compound & functional & remark & work of separation W$_{sep}$ [J/m^2] & effective work of adhesion min(W$_{sep}$, 2γ_metal) [J/m^2] & Young's contact angle [deg] \\
\hline
YVO$_4$(110)/CuAu(101) interface & r2SCAN+rVV10 & this method failed a lab check: a work of adhesion's change between two substrates & 0.570 & 0.569 & 127 \\